Computed values

## GaFe4Ta3 [R-3m, #166]
r²SCAN with spin–orbit coupling results
magnetocrystalline anisotropy energy per unit volume: 2.70 MJ/m³
magnetocrystalline anisotropy (MCA): 0.46 meV per magnetic atom

## IrCo3Hf4 [R-3m, #166]
r²SCAN with spin–orbit coupling results
magnetocrystalline anisotropy energy per unit volume: 0.23 MJ/m³
magnetocrystalline anisotropy (MCA): 0.063 meV per magnetic atom
dimensionless magnetic hardness (κ): 1.62
upper bound on (BH)_max: 22 kJ/m³
spin magnetization: 0.33 T

## TaNb2VSe8 [R3m]
r²SCAN with spin–orbit coupling results
magnetocrystalline anisotropy energy per unit volume: -4.91 MJ/m³
magnetocrystalline anisotropy (MCA): -2.0 meV per magnetic atom
spin magnetization: 0.16 T

## FeCrLaP2 [I-4m2, #119]
r²SCAN with spin–orbit coupling results
magnetocrystalline anisotropy energy per unit volume: 1.76 MJ/m³
magnetocrystalline anisotropy (MCA): 0.46 meV per magnetic atom
μ₀H_K: 8.7 T
dimensionless magnetic hardness (κ): 2.92
upper bound on (BH)_max: 51 kJ/m³
spin magnetization: 0.51 T

## MnCr4V5 [P4/mmm, #123]
r²SCAN with spin–orbit coupling results
magnetocrystalline anisotropy energy per unit volume: -0.046 MJ/m³
magnetocrystalline anisotropy (MCA): -0.0036 meV per magnetic atom
spin magnetization: 0.26 T

## FeRbCl4 [Pnma, #62]
r²SCAN with spin–orbit coupling results
magnetocrystalline anisotropy energy per unit volume: 0.025 MJ/m³

## SnCrSe3 [R-3, #148]
r²SCAN with spin–orbit coupling results
magnetocrystalline anisotropy energy per unit volume: -0.065 MJ/m³
magnetocrystalline anisotropy (MCA): -0.048 meV per magnetic atom
spin magnetization: 0.29 T

## Ni2MnTa [P4/mmm, #123]
r²SCAN with spin–orbit coupling results
magnetocrystalline anisotropy energy per unit volume: -6.14 MJ/m³
magnetocrystalline anisotropy (MCA): -1.9 meV per magnetic atom
spin magnetization: 0.44 T

## Pt2CoSc3 [Cmmm, #65]
r²SCAN with spin–orbit coupling results
magnetocrystalline anisotropy energy per unit volume: 1.34 MJ/m³
magnetocrystalline anisotropy (MCA): 0.86 meV per magnetic atom
spin magnetization: 0.12 T

## CoFe2Mn [I4/mmm, #139]
r²SCAN with spin–orbit coupling results
magnetocrystalline anisotropy energy per unit volume: 2.10 MJ/m³
μ₀H_K: 7.7 T
dimensionless magnetic hardness (κ): 2.37
upper bound on (BH)_max: 94 kJ/m³
spin magnetization: 0.69 T

## Mn3S4 [P-1, #2]
r²SCAN with spin–orbit coupling results
magnetocrystalline anisotropy energy per unit volume: 0.69 MJ/m³
magnetocrystalline anisotropy (MCA): 0.18 meV per magnetic atom

## RhCrV6 [Cmmm, #65]
r²SCAN with spin–orbit coupling results
magnetocrystalline anisotropy energy per unit volume: 0.062 MJ/m³
magnetocrystalline anisotropy (MCA): 0.0067 meV per magnetic atom

## MnMg3O4 [Cmmm, #65]
r²SCAN with spin–orbit coupling results
magnetocrystalline anisotropy energy per unit volume: 0.044 MJ/m³
magnetocrystalline anisotropy (MCA): 0.021 meV per magnetic atom

## Ni4Cu [I4/m]
r²SCAN with spin–orbit coupling results
magnetocrystalline anisotropy energy per unit volume: 0.32 MJ/m³
magnetocrystalline anisotropy (MCA): 0.027 meV per magnetic atom
μ₀H_K: 1.4 T
dimensionless magnetic hardness (κ): 1.10
upper bound on (BH)_max: 67 kJ/m³
spin magnetization: 0.58 T

## Mn5V6Si [Immm, #71]
r²SCAN with spin–orbit coupling results
magnetocrystalline anisotropy energy per unit volume: 0.034 MJ/m³
magnetocrystalline anisotropy (MCA): 0.0031 meV per magnetic atom
spin magnetization: 0.05 T

## VCr2Se4 [C2/m, #12]
r²SCAN with spin–orbit coupling results
magnetocrystalline anisotropy energy per unit volume: 0.20 MJ/m³
magnetocrystalline anisotropy (MCA): 0.057 meV per magnetic atom